Computed values

PBEsol gives orthorhombic SnGeSi2O8 in Pmmm, #47 a cell volume V of 112.6 Å³, a number of atoms in the cell of 12 and a volume per atom of 9.386 Å³.
r²SCAN predicts that Be2SnPbP4 in I-4 has a cell volume V of 325.9 Å³ and a number of atoms in the cell of 16.
r²SCAN+D3(BJ) gives Hg2STe in R3m a cell volume V (hexagonal axes) of 721.2 Å³ and a number of formula units Z of 6.
rigid-ion Morse (force field) predicts that cubic SrBaTi2O6 in Fm-3m, #225 has a cell volume V of 498.5 Å³ and a number of formula units Z of 4.
r²SCAN gives AcS in Fm-3m a cell volume V (Z = 4) of 226.9 Å³ and a volume per atom of 28.36 Å³.
HSE06 gives orthorhombic LaCoPbGeSi in Imm2, #44 a cell volume V of 202.3 Å³ and a number of atoms in the cell of 10.
r²SCAN gives YPd7As2 in I4/mmm a cell volume V of 338.8 Å³ and a number of atoms in the cell of 20.
PBEsol gives tetragonal RhRu2Al3 in P4/mmm, #123 a cell volume V of 78.90 Å³ and a number of formula units Z of 1.
r²SCAN gives tetragonal Fe5Mn3 in I4/mmm, #139 (remark: doubtful) a cell volume V (16 atoms) of 207.4 Å³ and a volume per atom of 12.96 Å³.
PET-OMat-S (machine-learned potential) gives orthorhombic Fe8Ga in Immm, #71 a cell volume V (Z = 2) of 210.8 Å³.
r²SCAN gives orthorhombic Mn2Ni4PtPd in Pmmm, #47 a cell volume V of 100.2 Å³, a number of atoms in the cell of 8 and a volume per atom of 12.52 Å³.
PBEsol predicts that trigonal In2Ga2As3Sb in P3m1, #156 has a cell volume V of 215.2 Å³, a number of formula units Z of 1 and a volume per atom of 26.90 Å³.